Simulation summary

With r²SCAN+rVV10, we obtain for HoSrTlCl₆ in P-31c, trigonal an electron eff. mass (ab plane) of 2.3 m0 and a me* along c of 1.1 m0.
With r²SCAN, we obtain for Zr4Cu in I4/m a magnitude of the Cu quadrupole coupling constant of 11.2 MHz and a highest NQR transition frequency for Cu of 5.59 MHz.
With r²SCAN+rVV10, we obtain for SnCdSbAs in Cc, monoclinic a cadmium electric field gradient (Vzz) of 2.78 ×10²¹ V/m², an EFG asymmetry parameter η at the Cd site of 0.68, a tin electric field gradient (Vzz) of -0.98 ×10²¹ V/m², an EFG asymmetry parameter η at the Sn site of 0.84, an antimony electric field gradient (Vzz) of -24.9 ×10²¹ V/m² and an EFG asymmetry parameter η at the Sb site of 0.66.
When unstrained LiIO3 (P63) is measured, the highest zone-centre phonon is 848 cm⁻¹ (single crystal, E1 polar mode, Raman). With PET-OMAD-S+D3(BJ) (machine-learned potential), we obtain for LiIO3 in P63 (+1.6% biaxial strain in the (0001) plane) (remark: without LO-TO splitting) an ω_max(Γ) of 728 cm⁻¹.
With r²SCAN+rVV10, we obtain for C₆H₁₂N₂O₂S in P-1, triclinic a conduction-band density-of-states effective mass of 1.8 m0, a CB effective density of states at room temperature of 6.3e+19 cm⁻³, an energy offset of the second conduction band from the first of 0.29 eV, a mh of 10 m0, an effective hole mass for density of states calculations of 7.0 m0 and a Nv at room temperature of 4.7e+20 cm⁻³.
Calculations on ZnAlAsSe in R3m with GW (G0W0 from r²SCAN) yield a calculated smallest valence-to-conduction band separation at the same k-point of 2.76 eV, a QP renormalization factor Z_VBM of 0.78, a Z factor at the conduction band edge of 0.81, a calculated Eg (with SOC) of 2.66 eV and a calculated minimum direct band gap with spin-orbit coupling of 2.66 eV.
Calculations on Ti2MoNi in Fm-3m with r²SCAN yield a free-carrier plasma frequency of 3.51 eV, an RMS Fermi velocity of 3.71 ×10⁵ m/s and a ρ0 × λ of 15.8 ×10⁻¹⁶ Ω m².
Calculations on GaNi₁₆La₂ in R3m, rhombohedral with r²SCAN yield a N(EF) of 1.03 per eV per atom.
Calculations on InY₃Li₄S₈ in R-3m, rhombohedral with r²SCAN yield a CBM effective mass of 0.36 m0.
With DD-RSH-CAM, we obtain for a Na substitutional on Y in cubic yttrium sesquioxide in Ia-3, cubic (site at 0 0 0, multiplicity 8, Wyckoff letter a) a ZPL energy for electron capture by the -1 charge state of 4.57 eV, a relaxation energy for electron capture in charge state -1 of 1.38 eV, an average vibrational quantum for electron capture by a centre of charge -1 of 48 meV, a lower bound on the HR factor for electron capture at charge -1 of 28.7, a classical NMP barrier (e⁻ capture, initial charge state -1) of 1.84 eV and an emission peak energy for radiative electron capture in charge state -1 of 3.19 eV.
Calculations on NbPd₃Ba₄O₁₂ in R-3m, rhombohedral with r²SCAN yield a magnetic moment of 0.05 Bohr magnetons per atom.
With r²SCAN, we obtain for Ag₂V₃TiTa₆ in I4mm, tetragonal (remark: doubtful) a formation enthalpy of 0.19 eV per atom.